Q: What does r2SCAN+rVV10 give for monoclinic In2SiS5 [#14]?
A: The unit cell volume (32 atoms) is 925.8 Å³.

Q: What does optB88-vdW give for monoclinic zirconia [#12]?
A: The unit cell volume (24 atoms) is 362.2 Å³.